TaAs (tantalum monoarsenide) [I41md, No. 109] | MACE-MPA-0 (machine-learned potential) | cell volume V: 139.6 Å³ | number of atoms in the cell: 8 | volume per atom: 17.45 Å³
Sc3Co2Ni [P4/mmm] | PET-OMat-S (machine-learned potential) | cell volume V: 92.69 Å³ | number of atoms in the cell: 6